Simulation summary

Formula; Symmetry; Method; Colour CIELAB (L*); Colour CIELAB (a*); Colour CIELAB (b*); Colour CIELAB (C*)
Y3Cu4Ga4; Immm; r2SCAN meta-GGA; 73; 3; 0.00; 3
LaYIn6; P4/mmm; r2SCAN meta-GGA; 88; -2; 3; 4
BaPt6Ga4; P-6m2; r2SCAN meta-GGA; 78; 2; 1; 2
LaPd2Zn; Pnma; r2SCAN meta-GGA; 76; 2; 1; 3
BaPtAg2; R3m; r2SCAN meta-GGA; 71; 3; -3; 5
NiZn2; Cmcm; r2SCAN meta-GGA; 80; 2; 8; 9
SrAg2Au; R3m; r2SCAN meta-GGA; 84; -1; 7; 7
Ni6Si2P; P-62m; r2SCAN meta-GGA; 80; 1; 5; 5
Ru2TaAl; P4/mmm; r2SCAN meta-GGA; 76; -1; -4; 4
Y2Th; R-3m; r2SCAN meta-GGA; 85; -2; -3; 4
Ag3ZnIn2; C2/c; r2SCAN meta-GGA; 90; 0.00; -1; 1
ScCu6Au6; Immm; r2SCAN meta-GGA; 81; 4; 0.00; 4
ZrNi4Zn; F-43m; r2SCAN meta-GGA; 79; 8; 5; 9
CaCu3Ga2; Cmcm; r2SCAN meta-GGA; 83; 1; 10; 10
ScW2Al4; I4/mmm; r2SCAN meta-GGA; 75; 5; 2; 5
BaPtAuSn2; P4/nmm; r2SCAN meta-GGA; 81; -1; 12; 12
Y2ScZrAs4; P2/m; r2SCAN meta-GGA; 69; -2; -1; 3
Ag2AuZn6; C2/m; r2SCAN meta-GGA; 90; 4; 7; 8
ZnIn4; I4/m; r2SCAN meta-GGA; 97; 0.00; 0.00; 0.00
Ba3Ag2; I4/mmm; r2SCAN+rVV10; 65; 12; -14; 18
Sr2Ag3In2; Cmcm; r2SCAN meta-GGA; 81; -1; 2; 2
CsCl-type ZrRu; -; r2SCAN meta-GGA; 76; 2; 2; 3
TiCrMn2; P4/mmm; r2SCAN meta-GGA; 71; 3; 2; 4
SnGeAsP; P3m1; r2SCAN+rVV10; 78; -2; -3; 3
Au2AgAl; I4/mmm; r2SCAN meta-GGA; 85; 2; 3; 4
Fe2MnGa; P4/mmm; r2SCAN meta-GGA; 81; 0.00; 3; 3
Sr2Au4Ge3Bi; P-4m2; r2SCAN meta-GGA; 74; -2; -3; 3
In8As; I4/mmm; r2SCAN meta-GGA; 93; 0.00; 2; 2
Mg8CuAg2; C2/m; r2SCAN meta-GGA; 92; 1; 0.00; 1
Mg2Al3Ge; R-3m; r2SCAN meta-GGA; 92; 0.00; 0.00; 0.00
TbNiAl4; Cmcm; r2SCAN meta-GGA; 80; -1; -1; 1
Hf8Si; I4/mmm; r2SCAN meta-GGA; 79; 1; 6; 6